DFT results

DFT (r2SCAN) gives TiW2RuN2 (space group Imm2) a unit cell volume of 141.7 Å³, a number of formula units Z of 2 and a volume per atom of 11.81 Å³. GFN1-xTB (tight binding) predicts that In3AlGa2N6 (space group P31m) has a volume of the unit cell of 179.1 Å³ and a number of atoms in the cell of 12. DFT (PBEsol) gives SnPb2S2Te (space group I4/mmm) a unit cell volume of 329.7 Å³, a number of atoms in the cell of 12 and a volume per atom of 27.47 Å³. r²SCAN+U predicts that the sodium cadmium molybdenum fluoride Na2Cd3Mo3F18 (space group C2) has a cell volume (52 atoms) of 795.1 Å³. DFT (PBEsol) gives the magnesium oxide MgO (space group I4/m) a unit cell volume (Z = 8) of 226.4 Å³. DFT (PBEsol) gives t-HfO2 a unit cell volume of 65.38 Å³ and a number of atoms in the cell of 6. MACE-MPA-0 (machine-learned potential) gives the sodium calcium iridium hydride NaCaIrH6 (space group I-4m2) a conventional cell volume (Z = 2) of 189.6 Å³. r²SCAN+rVV10 gives Na2AuBi (space group P41212) a cell volume V (Z = 4) of 522.2 Å³. DFT (r2SCAN) gives HgSr2AsSb (space group Cmc2_1) a cell volume V (Z = 4) of 627.6 Å³. DFT (PBE) gives K4As2O7 (space group Cm) a cell volume V of 554.8 Å³ and a number of formula units Z of 2. DFT (PBEsol) gives the barium nickel nitride BaNiN (space group Pnma) a cell volume V of 234.6 Å³, a number of formula units Z of 4 and a volume per atom of 19.55 Å³. DFT (PBEsol) predicts that TiGaO3 (space group R3c) has a volume of the conventional unit cell (hexagonal axes, Z = 6) of 305.9 Å³.